Calculated properties

compound	symmetry	case	functional	result
tetragonal Hf3 O10 Sr4	No. 139	(100) facet, top layer Hf3 O10 Sr4, then Hf3 O10 Sr4	DFT (r2SCAN)	occupied surface-state energy referenced to the valence band top 0.42 eV; energy of the lowest unoccupied surface state below the CBM 0.62 eV; scalar surface stress ½ Tr f (positive if tensile) 1.6 N/m
ilmenite-type calcium metastannate	-	(011̄2) facet, top layer O, then O and Ca	DFT (r2SCAN)	occupied surface-state energy referenced to the valence band top 0.42 eV; energy of the lowest unoccupied surface state below the CBM 0.18 eV; scalar surface stress ½ Tr f (positive if tensile) 0.8 N/m
trigonal Ga1 La1 O6 Te1	No. 163	(101̄0) facet, top layer Ga (out of GaTe), then a half layer of O, a half layer of O, Te (out of GaTe) and La₂O₄	DFT (r2SCAN)	occupied surface-state energy referenced to the valence band top 0.41 eV; energy of the lowest unoccupied surface state below the CBM 0.21 eV; scalar surface stress ½ Tr f (positive if tensile) 0.0 N/m
rhombohedral B6 Ba7 O18 Sn1	No. 148	(112̄0) facet, top layer a half layer of Ba₂O₂, then Ba	DFT (r2SCAN)	occupied surface-state energy referenced to the valence band top 0.17 eV; scalar surface stress ½ Tr f (positive if tensile) 0.7 N/m
monoclinic Ca4 Ge1 N4	No. 14	(100) facet, top layer Ca, then N	DFT (r2SCAN)	occupied surface-state energy referenced to the valence band top 0.20 eV; energy of the lowest unoccupied surface state below the CBM 0.36 eV; scalar surface stress ½ Tr f (positive if tensile) 1.0 N/m
tetragonal Al1 Cu1 O6 Te1	No. 102	(100) facet, top layer 3 O, then CuAlTe, pattern: 1 of 2 that end so	DFT (r2SCAN)	occupied surface-state energy referenced to the valence band top 0.24 eV; energy of the lowest unoccupied surface state below the CBM 0.19 eV; scalar surface stress ½ Tr f (positive if tensile) 2.4 N/m
monoclinic Gd1 O9 Ta3	No. 11	(101̄) facet, top layer 2 O, then Gd and O	DFT (r2SCAN)	occupied surface-state energy referenced to the valence band top 0.34 eV; scalar surface stress ½ Tr f (positive if tensile) -0.7 N/m
tetragonal Ba3 Sn2	No. 96	(102) facet, top layer Ba, then Ba and 2 Ba	DFT (r2SCAN)	occupied surface-state energy referenced to the valence band top 0.14 eV; energy of the lowest unoccupied surface state below the CBM 0.28 eV; scalar surface stress ½ Tr f (positive if tensile) 0.6 N/m
BaLa2S4	Pnma	(102) surface, ending in BaS over Ba	r2SCAN+rVV10	occupied surface-state energy referenced to the valence band top 0.27 eV; scalar surface stress ½ Tr f (positive if tensile) 0.3 N/m
hexagonal Al1 Ba2 In1 O5	No. 194	(0001) facet, top layer a half layer of BaO, then Al	DFT (r2SCAN)	occupied surface-state energy referenced to the valence band top 0.24 eV; scalar surface stress ½ Tr f (positive if tensile) 0.2 N/m